Computed values

crystal  symmetry  method  result  measured
La5YCu6  Immm  DFT-r2SCAN  electric field gradient (EFG) Vzz at yttrium nuclei 1.72 ×10²¹ V/m²; asymmetry parameter of the electric field gradient at Y 0.48  -
tetragonal beryllium oxide (BeO)  I4/m  B3LYP  calculated band-gap energy 8.72 eV  BeO (P63mc): band gap 10.6 eV